CdGa4Sb4S (space group #160); HSE06 + spin-orbit coupling; σ_a/τ (undoped, 300 K) 1.7e-05 ×10¹⁸ per Ω m s; σ_a/τ (undoped, 600 K) 0.0094 ×10¹⁸ per Ω m s; σ_a/τ (undoped, 900 K) 0.097 ×10¹⁸ per Ω m s; undoped electrical conductivity over relaxation time along the c axis at 300 K 1e-05 ×10¹⁸ per Ω m s; undoped electrical conductivity over relaxation time along the c axis at 600 K 0.0056 ×10¹⁸ per Ω m s; undoped electrical conductivity over relaxation time along the c axis at 900 K 0.054 ×10¹⁸ per Ω m s
BaGe2As2 (space group P42mc); HSE06 + spin-orbit coupling; σ/τ at zero doping and T = 600 K 0.0049 ×10¹⁸ per Ω m s; σ/τ at zero doping and T = 900 K 0.084 ×10¹⁸ per Ω m s
hexagonal Rb3Bi; r²SCAN + spin-orbit coupling (remark: The undoped crystal's own electrons and holes change the coefficient by 10 μV/K or more up to 10²⁰ per cm³ at 300 K, up to 10²¹ at 600 K and up to 10²¹ at 900 K, and the second set's often at heavier doping and lower temperature too. Those values, of which some even have their sign reversed, hang on the overlap, and on giving electrons and holes the same relaxation time. r2SCAN can close a real gap. HSE06 gives these bands no gap); σ/τ at zero doping and T = 300 K 1.6 ×10¹⁸ per Ω m s; σ/τ at zero doping and T = 600 K 4.0 ×10¹⁸ per Ω m s; σ/τ at zero doping and T = 900 K 6.7 ×10¹⁸ per Ω m s
ZrTe5 (space group #8); r²SCAN + spin-orbit coupling (remark: The undoped crystal's own electrons and holes change the coefficient by 10 μV/K or more up to 10¹⁸ per cm³ at 300 K, up to 10¹⁹ at 600 K and up to 10²⁰ at 900 K, and the second set's often at heavier doping and lower temperature too. Those values hang on the gap, and on giving electrons and holes the same relaxation time. r2SCAN usually makes a gap too narrow. HSE06 gives these bands a gap of 0.29 eV); lowest principal conductivity over scattering time at 300 K without doping 0.0083 ×10¹⁸ per Ω m s; lowest principal conductivity over scattering time at 600 K without doping 0.14 ×10¹⁸ per Ω m s; lowest principal conductivity over scattering time at 900 K without doping 0.46 ×10¹⁸ per Ω m s